orthorhombic Mg₂SSe₂Zn (space group Imm2) / MACE-MPA-0 (machine-learned potential) / volume of the unit cell 296.5 Å³ / number of formula units Z 2
orthorhombic HfRuTi (space group Cmcm) / MACE-MPA-0 (machine-learned potential) / unit cell volume 203.0 Å³ / number of atoms in the cell 12